DFT results

Formula	Space group	System	Functional	Remark	Result
Sc4C3	I-43d	(211) surface	r2SCAN+rVV10	may be polar	surface energy σ 2.17 J/m²
cubic ScIrTe	F-43m	-	r²SCAN	-	bulk modulus B 133 GPa
Cd(XeF2)(BF4)2	P21/c	-	r2SCAN+rVV10	-	m_h* (∥ b) 7.2 m_0; c-axis hole effective mass 12 m_0
orthorhombic MgCoGe	Pnma	-	r²SCAN	-	average volume of magnesium atoms by Bader partitioning 5.8 Å3; average volume of cobalt atoms by Bader partitioning 16.1 Å3; average volume of germanium atoms by Bader partitioning 22.4 Å3
monoclinic HgAu2S2	C2/m	-	r2SCAN+rVV10	-	convex hull distance ΔE_hull 0.0 meV/atom; cohesive energy E_c 3.04 eV/atom; density 9.16 g/cm3; E_form (SOC) -0.129 eV/atom
monoclinic SbAsTe3	C2/m	-	r2SCAN+D4+SOC	-	formation energy -0.04 eV/atom
trigonal CaCo2F6	P-31m	-	HSE06	-	high-frequency dielectric constant 2.19; refractive index 1.48; optical birefringence 0.044; normal-incidence reflectance below the band gap 0.038; electronic dipole polarizability 8.01 Å³ per formula unit
monoclinic ZnInGeAs3	Cm	(100) slab	r²SCAN	on the InAs side of (100), next to As and In	dissociative adsorption barrier of gas-phase H2 (r2SCAN) 0.86 eV; H2 dissociated-state energy with the fragments next to each other (r2SCAN meta-GGA) 0.18 eV; r2SCAN transition-state energy for H2 dissociation 0.86 eV
Cu2GeSe2S	Cmc21	-	r²SCAN	-	C44 22.8 GPa; C55 27.8 GPa; C66 31.4 GPa
monoclinic CaPdSi	P21/c	dilute C_Si defect	r²SCAN	with a chemical potential of -0.62 eV for the replaced atom	solution enthalpy referenced to the pure solute element 2.54 eV
orthorhombic CoNiSi	Pnma	(110) slab, thickness t = 4.4 Å	PBEsol	-	surface energy σ 2.46 J/m²
monoclinic NaYb(BH4)4	C2/c	-	r²SCAN	-	Na-site V_zz -0.83 ×10²¹ V/m²; asymmetry parameter η of the Na EFG tensor 0.70; size of the Na NMR quadrupolar coupling C_Q 2.08 MHz; frequency of the uppermost Na NQR line 1.12 MHz
tetragonal BaLa2Ca3	P4/mmm	-	HSE06	-	calculated band gap 0.00 eV
monoclinic Ge2SiP3	C2/m	(20-1) slab	r2SCAN+D4	-	surface IP 5.51 eV
double perovskite Ba2YSbO6	-	-	LDA	-	formation energy -3.07 eV/atom
trigonal TlSrMoF6	P-31c	-	r2SCAN+U	-	local magnetic moment on Mo 1.76 μB; local magnetic moment on F 0.03 μB
monoclinic Li2Cd2TeO6	C2/m	-	r²SCAN	-	convex hull distance ΔE_hull 67 meV/atom; cohesive energy E_c 3.75 eV/atom; density 5.52 g/cm3; E_form (SOC) -1.505 eV/atom
triclinic Fe2InSnO6	P1	-	r2SCAN+U	-	Fe 3d orbital occupancy per atom 5.9; band center ε_3d − E_VBM of occupied Fe states -5.13 eV; In 5s orbital occupancy per atom 0.5; band center ε_5s − E_VBM of occupied In states -6.68 eV; In 5p orbital occupancy per atom 0.7; band center ε_5p − E_VBM of occupied In states -5.16 eV
orthorhombic MgZr3	Cmcm	-	PET-MAD-S 1.6 (machine-learned potential)	-	lowest zone-centre optic mode frequency (negative when imaginary) 72.53 cm-1
tetragonal SrIrFeB2	I-4m2	-	SevenNet-l3i5 (machine-learned potential)	-	lowest zone-centre optic mode frequency (negative when imaginary) 76.83 cm-1
triclinic SrGeO3	P-1	V_Ge defect, Wyck. 2i, x/a = 0.25, y/b = 0.79, z/c = 0.71	HSE06	-	charge-state transition level (2+/0) referenced to the VBM 1.46 eV; charge-state transition level (2+/0) under the CBM 3.79 eV; charge-state transition level (0/1−) referenced to the VBM 2.38 eV; charge-state transition level (0/1−) under the CBM 2.87 eV; charge-state transition level (3−/4−) referenced to the VBM 4.21 eV; charge-state transition level (3−/4−) under the CBM 1.04 eV
tetragonal Zr2Pt2GaBi	I-42d	Te_Bi defect	r2SCAN with HSE06 band edges	further charges may be stable	charge-state transition level (1+/0) referenced to the VBM 1.22 eV; charge-state transition level (1+/0) under the CBM 0.02 eV
PdCoO2(0001)/trigonal GeO2(01-11), fit 3	-	-	r2SCAN+rVV10 with HSE06 band edges	this method failed a lab check: a barrier's change between two metals on one substrate	Schottky barrier Φ_n 1.32 eV; Schottky barrier Φ_p 4.11 eV
orthorhombic Cu2GeSe3	Fdd2	-	PBEsol	-	mean density of states in a window of roughly ±0.4 eV centred on E_F 0.183 states/eV per atom